Formula & Space group & experiment & Theory & Bulk modulus in the random-phase approximation [GPa] \\
\hline
Heusler ScAu$_2$In & - & - & the RPA on the bulk modulus (on r2SCAN's orbitals) & 114.7 \\
Na$_3$OBr & #221 & bulk modulus 58.6 GPa (cubic) & the RPA on the bulk modulus (on PBEsol's orbitals) & 35 \\